Simulation summary

Formula; Symmetry; Case; Theory; Remark; Result
La4Pb2I2Cl; P-3m1, no. 164; -; r2SCAN with the coupling to phonons; -; γ (r2SCAN) 8.23 mJ/(mol K²)
PtSr2N2; I4/mmm, no. 139; -; r2SCAN meta-GGA; -; formation energy -0.76 eV per atom
SnCs2As2; Ibam, no. 72; holes; HSE06 with spin–orbit coupling; -; "maximum PF/τ at 300 K 5.4 ×10¹⁰ W/(m K² s); maximum PF/τ at 600 K 12 ×10¹⁰ W/(m K² s); maximum PF/τ at 900 K 17 ×10¹⁰ W/(m K² s)"
Al17P6; P-4m2, no. 115; -; r2SCAN meta-GGA; -; average volume per atom 18.9 A^3/atom
RhSrBa2O6; C2/m, no. 12; -; r2SCAN meta-GGA; -; me* 1.30 m_0
Li3GdAs2; P-3m1; -; r2SCAN shifted to the HSE06 gap; -; "n(E ⊥ c) at 589 nm 4.65; RI at 589 nm (along c) 3.68"
GaInZnO4; R3m, no. 160; neutral Zn vacancy (VZn), Zn-rich conditions; r2SCAN meta-GGA; -; "unrelaxed formation energy E_f 7.20 eV; Δμ_tot 2 Bohr magnetons"
SnInAu; F-43m, no. 216; -; PET-OMAD-S (machine-learned potential); -; lowest optical phonon frequency at Γ (imaginary shown as negative) 111.0 1/cm
BiMg2O6As; Cmcm, no. 63; -; r2SCAN meta-GGA; -; r2SCAN electronic dielectric constant 3.45
Co5Fe; P-62m, no. 189; -; r2SCAN meta-GGA; -; "ħω_p 6.41 eV; root-mean-square Fermi velocity 3.85 ×10⁵ m/s; ρλ 7.20 ×10⁻¹⁶ Ω m²; plasma frequency along the direction where it is lowest 6.39 eV; max. plasma freq. 6.46 eV; ρ × λ (best axis) 5.71 ×10⁻¹⁶ Ω m²"
Ga2AuCa3; Cmmm, no. 65; -; r2SCAN meta-GGA; -; "⟨V_Bader⟩(Ca) 14.4 Å3; ⟨V_Bader⟩(Au) 35.3 Å3; ⟨V_Bader⟩(Ga) 32.8 Å3"
Mo2WTaN4; P-3m1, no. 164; -; SevenNet-0 (machine-learned potential); -; lowest optical phonon frequency at Γ (imaginary shown as negative) 47.77 1/cm
In6AlAs6P; R3m; -2% biaxial strain in the (0001) plane; SCAN+rVV10; -; theoretical bandgap 0.23 eV
In2TaAsO8; Cmmm; -; DFT (PBEsol); -; average volume per atom 11.7 A^3/atom
ZnTe; -; Al diffusing interstitially, 3+ charge state; HSE06 hybrid DFT; In r2SCAN a form with the displaced host atom further from the guest, or the host further rearranged, lies up to 0.5 eV below the lowest compact form; migration barrier for 3D percolation 0.97 eV
Ir2FeAl; Fm-3m; -; r2SCAN meta-GGA; -; "absorption cross section per particle volume (C_abs/V) for a small sphere immersed in water, 400 to 700 nm 8.6 μm²/μm³; absorption cross section per particle volume (C_abs/V) for a small sphere immersed in water, 700 to 1350 nm 4.4 μm²/μm³"
BeCd2O3; Cmc21, no. 36; -; r2SCAN meta-GGA; -; "electron DOS effective mass 0.26 m_0; effective density of states in the conduction band at 300 K 3.4e+18 per cm³; splitting between the lowest and second-lowest conduction bands 3.86 eV; hole effective mass mp* 1.6 m_0; hole DOS effective mass 3.8 m_0; valence-band effective DOS at 300 K 1.8e+20 per cm³"
InSiP; R3m, no. 160; -; PET-OMat-S (machine-learned potential); -; "stiffness matrix element C44 33.31 GPa; Poisson's ratio from the Hill-averaged bulk and shear moduli 0.258; empirically predicted hardness HV 5.645 GPa; isotropic aggregate VP 5.377 km/s; S-wave velocity of the polycrystalline material 3.070 km/s; Debye temperature from elastic constants 350.9 K"
CsNaSnBr4; P21/m; -; r2SCAN+rVV10; -; "modulus of the sodium nuclear quadrupole coupling e²Qq/h 1.57 MHz; highest zero-field quadrupole resonance frequency of the Na nuclei 0.844 MHz; Sn-site Vzz -9.65 ×10²¹ V/m²; ηQ(Sn) 0.15"
Ni2CoSc3; P4/mmm, no. 123; -; r2SCAN meta-GGA; -; "L* value 68; CIE a* 2; b* -3; C* 3"
Al2Mg2Te2Se3; P-3m1, no. 164; holes; HSE06 with spin–orbit coupling; -; "S at carrier concentration 1e+18 cm⁻³ and T = 300 K 462 μV/K; S at carrier concentration 1e+19 cm⁻³ and T = 300 K 268 μV/K; S at carrier concentration 1e+20 cm⁻³ and T = 300 K 115 μV/K; S at carrier concentration 1e+21 cm⁻³ and T = 300 K 64 μV/K"
NiCo8; I4/mmm, no. 139; -; r2SCAN+rVV10; -; B0 212 GPa
Al2MgSiN4; I-42m, no. 121; holes; r2SCAN with spin–orbit coupling; -; "S at carrier concentration 1e+18 cm⁻³ and T = 300 K 768 μV/K; S at carrier concentration 1e+19 cm⁻³ and T = 300 K 570 μV/K; S at carrier concentration 1e+20 cm⁻³ and T = 300 K 373 μV/K; S at carrier concentration 1e+21 cm⁻³ and T = 300 K 182 μV/K"
FeBa2O2F2; I4/mmm, no. 139; -; r2SCAN meta-GGA; -; net magnetization 0.56 Bohr magnetons per atom